Calculated properties

According to r²SCAN+rVV10 with HSE06 band edges, a film of LaYO3 (100) [Pnma] on VFeSb (110) [F-43m] has a valence offset (film less substrate) of -3.19 eV and a conduction offset (film less substrate) of 1.72 eV.
According to r²SCAN+rVV10 with HSE06 band edges, a film of Ca3PN (110) [Pm-3m] on SnTe (110) [Fm-3m] has a valence offset (film less substrate) of 0.393 eV and a conduction offset (film less substrate) of 1.76 eV.
At the r²SCAN+rVV10 with HSE06 band edges level, a film of LaVO4 (010) [P21/c] on LuN (100) [Fm-3m] shows a valence offset (film less substrate) of -3.22 eV and a conduction offset (film less substrate) of 0.837 eV.
According to r²SCAN+rVV10 with HSE06 band edges, Cmcm InBr(110) on I-42d CuInSe2(110) has a valence offset (film less substrate) of 0.238 eV and a conduction offset (film less substrate) of 0.802 eV.
At the r²SCAN+rVV10 with HSE06 band edges level, a film of InSe (0001) [P-6m2] on GaAs (111)B [F-43m] shows a valence offset (film less substrate) of -1.33 eV and a conduction offset (film less substrate) of -1.54 eV.
According to r²SCAN+rVV10 with HSE06 band edges, a film of RbDyS2 (0001) [R-3m] on BaNiF6 (11-20) [R-3m] (remark: 4f levels left out) has a valence offset (film less substrate) of 3.24 eV and a conduction offset (film less substrate) of 2.40 eV.
At the r²SCAN+rVV10 with HSE06 band edges level, a film of ZnFe2O4 (110) [Fd-3m] on LaScO3 (001) [Pnma] shows a valence offset (film less substrate) of 0.894 eV and a conduction offset (film less substrate) of -2.06 eV.
According to r²SCAN+rVV10 with HSE06 band edges, a film of CaTiO3 (100) [Pnma] on SrTiO3 (110) [Pm-3m], fit 3 has a valence offset (film less substrate) of -0.525 eV and a conduction offset (film less substrate) of 0.0661 eV.
At the r²SCAN+rVV10 with HSE06 band edges level, a film of LaAsTe (001) [Pnma] on CsCl (110) [Pm-3m], fit 2 shows a valence offset (film less substrate) of 3.48 eV and a conduction offset (film less substrate) of -2.66 eV.
According to r²SCAN+rVV10 with HSE06 band edges, a film of AlP (110) [F-43m] on AgGaS2 (101) [I-42d] has a valence offset (film less substrate) of -0.15 eV and a conduction offset (film less substrate) of -0.15 eV.
According to r²SCAN+rVV10 with HSE06 band edges, P63/mmc K3Sb(10-10) on P63/mmc MoTe2(0001), fit 2 has a valence offset (film less substrate) of 0.669 eV and a conduction offset (film less substrate) of 0.329 eV.
According to r²SCAN+rVV10 with HSE06 band edges, a film of CdSe (10-10) [P63mc] on PbSe (100) [Fm-3m], fit 3 has a valence offset (film less substrate) of -1.04 eV and a conduction offset (film less substrate) of 0.103 eV.
At the r²SCAN+rVV10 with HSE06 band edges level, Pmn21 Cu2ZnSiS4(010) on I-42d AgAlTe2(103) shows a valence offset (film less substrate) of -0.33 eV and a conduction offset (film less substrate) of 0.41 eV.
At the r²SCAN+rVV10 with HSE06 band edges level, a film of MgBr2 (0001) [P-3m1] on SnO2 (110) [P42/mnm], fit 2 shows a valence offset (film less substrate) of 1.11 eV and a conduction offset (film less substrate) of 3.72 eV.
At the r²SCAN+rVV10 with HSE06 band edges level, a film of CaO (100) [Fm-3m] on LaAlO3 (100) [Pm-3m] shows a valence offset (film less substrate) of 0.592 eV and a conduction offset (film less substrate) of 1.04 eV.
At the r²SCAN+rVV10 with HSE06 band edges level, P4/nmm LaOBr(001) on C2/m Ga2O3(100) shows a valence offset (film less substrate) of 0.0538 eV and a conduction offset (film less substrate) of 0.911 eV.